Within BEEF-vdW, stannite Cu2CdSnS4 [I-42m] is found to have a lowest optical phonon at the zone centre (negative if imaginary) of 56.71 cm⁻¹.
RbNaLi2Se2 [P4mm] was studied in PET-OMat-S (machine-learned potential), where its lowest optical phonon at the zone centre (negative if imaginary) equals 65.44 cm⁻¹.
Within r2SCAN+D3(BJ), Ti2GeAsTe2 [P-4m2] is found to have a lowest optical phonon at the zone centre (negative if imaginary) of 69.19 cm⁻¹.
ZrInZn2 [I-4m2] was studied in MACE-MPA-0 (machine-learned potential), where its lowest optical phonon at the zone centre (negative if imaginary) equals 44.33 cm⁻¹.
Sr3PbO4 [Amm2] (+1.5% biaxial strain in the (100) plane) was studied in r2SCAN, where its lowest optical phonon at the zone centre (negative if imaginary) equals -118.7 cm⁻¹, its mean electronic relative permittivity equals 4.769 and its long-wavelength refractive index (mean over directions) equals 2.184.
L12 TiIr3 [Pm-3m] ((001) in-plane biaxial strain of -1%) was studied in HSE06, where its lowest optical phonon at the zone centre (negative if imaginary) equals 133.7 cm⁻¹.
InGa2AlAs4 [Pmm2] was studied in PBEsol, where its lowest optical phonon at the zone centre (negative if imaginary) equals 51.99 cm⁻¹.
HfPtCuZn [F-43m] was studied in GAM, where its lowest optical phonon at the zone centre (negative if imaginary) equals 116.8 cm⁻¹.
ordered Mo0.25W0.75 [Immm] ((010) in-plane biaxial strain of -2%) was studied in PET-OMat-S (machine-learned potential), where its lowest optical phonon at the zone centre (negative if imaginary) equals 139.3 cm⁻¹.
Co2PtNi2 [C2/m] was studied in EAM (force field), where its lowest optical phonon at the zone centre (negative if imaginary) equals 133.5 cm⁻¹.
Within SevenNet-l3i5 (machine-learned potential), CrPd3Rh5 [Imm2] is found to have a lowest optical phonon at the zone centre (negative if imaginary) of 82.81 cm⁻¹.
Within MACE-MPA-0 (machine-learned potential), Pt7Ge4 [Imm2] is found to have a lowest optical phonon at the zone centre (negative if imaginary) of 25.42 cm⁻¹.
MAX-phase Zr2InN (under uniaxial strain of +0.75% in the [0001] direction) was studied in PET-OMat-S (machine-learned potential), where its lowest optical phonon at the zone centre (negative if imaginary) equals 60.19 cm⁻¹.
Al6P3AsSb2 [P3m1] was studied in PBEsol, where its lowest optical phonon at the zone centre (negative if imaginary) equals 37.58 cm⁻¹, its mean lattice thermal conductivity at 300 K equals 21.79 W/(m K), its lattice thermal conductivity across the c axis at 300 K equals 27.55 W/(m K) and its mean lattice thermal conductivity at 300 K with a single isotope of each element equals 21.99 W/(m K).
Within PBEsol, ordered Sc0.5Al0.5N [P3m1] ((0001) in-plane biaxial strain of -1.6%) is found to have a lowest optical phonon at the zone centre (negative if imaginary) of 98.12 cm⁻¹, a mean lattice thermal conductivity at 300 K of 64.08 W/(m K), a lattice thermal conductivity across the c axis at 300 K of 78.45 W/(m K), a lattice thermal conductivity along the c axis at 300 K of 35.36 W/(m K) and a mean lattice thermal conductivity at 300 K with a single isotope of each element of 64.12 W/(m K).
Al3BN4 [P-43m] ((110) in-plane biaxial strain of +0.5%) was studied in r2SCAN, where its lowest optical phonon at the zone centre (negative if imaginary) equals 348.4 cm⁻¹, its mean electronic relative permittivity equals 4.502 and its long-wavelength refractive index (mean over directions) equals 2.122.
LiZrSe2 [P-3m1] (uniaxial strain ∥ [0001]: +1.5%, transverse dimensions constant) was studied in HSE06, where its lowest optical phonon at the zone centre (negative if imaginary) equals 143.3 cm⁻¹.
PtPO2F6 [Cmmm] was studied in r2SCAN+D3(BJ), where its lowest optical phonon at the zone centre (negative if imaginary) equals -438.7 cm⁻¹.
In5AlP4Sb2 [P3m1] (under uniaxial strain of +1.5% in the [1-100] direction) was studied in GAM, where its lowest optical phonon at the zone centre (negative if imaginary) equals 26.23 cm⁻¹.
InAl5As6 [P3m1] was studied in PBEsol, where its lowest optical phonon at the zone centre (negative if imaginary) equals 35.30 cm⁻¹, its mean lattice thermal conductivity at 300 K equals 22.41 W/(m K), its lattice thermal conductivity across the c axis at 300 K equals 27.95 W/(m K) and its mean lattice thermal conductivity at 300 K with a single isotope of each element equals 22.42 W/(m K).
Within r2SCAN, Cr2MoVN4 [P3m1] ((0001) in-plane biaxial strain of +2.4%) is found to have a lowest optical phonon at the zone centre (negative if imaginary) of 153.2 cm⁻¹.
Within PBEsol, Rb3LaBr6 [R-3] is found to have a lowest optical phonon at the zone centre (negative if imaginary) of 37.06 cm⁻¹, a mean electronic relative permittivity of 2.708, a long-wavelength refractive index (mean over directions) of 1.645 and a birefringence (extraordinary less ordinary index) of 0.027.
Within r2SCAN, In3Al3Sb2As4 [P3m1] ((11-20) in-plane biaxial strain of -2%) is found to have a lowest optical phonon at the zone centre (negative if imaginary) of 29.91 cm⁻¹.
Rh3In4 [Cmmm] was studied in PET-OMAD-S (machine-learned potential), where its lowest optical phonon at the zone centre (negative if imaginary) equals 74.68 cm⁻¹.
CO2 [R-3c] (1 GPa) was studied in rVV10, where its lowest optical phonon at the zone centre (negative if imaginary) equals 38.25 cm⁻¹.
C7H3IN4 [P21] (1.5 GPa) was studied in rVV10, where its lowest optical phonon at the zone centre (negative if imaginary) equals 38.73 cm⁻¹.
Cu3Si2 [R-3m] (+1.12% shear strain between [0001] and [1-100]) was studied in PET-OMAD-S (machine-learned potential), where its lowest optical phonon at the zone centre (negative if imaginary) equals 86.77 cm⁻¹.
MnRh2 [C2/m] (at the lattice parameters of MnPd2) was studied in SevenNet-0 (machine-learned potential), where its lowest optical phonon at the zone centre (negative if imaginary) equals 65.37 cm⁻¹.
Within PBEsol, MnRuP4 [P2/m] (at the lattice parameters of MnRuAs4) is found to have a lowest optical phonon at the zone centre (negative if imaginary) of 165.5 cm⁻¹.
CoPdPt2N [P4/mmm] was studied in r2SCAN (remark: doubtful), where its lowest optical phonon at the zone centre (negative if imaginary) equals -46.29 cm⁻¹.
When unstrained CuAlO2 (delafossite, R-3m) is measured, the thermal conductivity is 3.5 W/(m K) (298 K) and the thermal conductivity is 3.5 W/(m K) (298 K, bulk material). 2H-CuAlO2 ((11-20) in-plane biaxial strain of -2%) was studied in PBEsol, where its lowest optical phonon at the zone centre (negative if imaginary) equals 57.54 cm⁻¹, its mean lattice thermal conductivity at 300 K equals 62.90 W/(m K), its lattice thermal conductivity across the c axis at 300 K equals 59.32 W/(m K), its lattice thermal conductivity along the c axis at 300 K equals 70.06 W/(m K) and its mean lattice thermal conductivity at 300 K with a single isotope of each element equals 63.83 W/(m K).
GaAl5N4P2 [P3m1] (1.5 GPa) was studied in r2SCAN, where its lowest optical phonon at the zone centre (negative if imaginary) equals 67.89 cm⁻¹.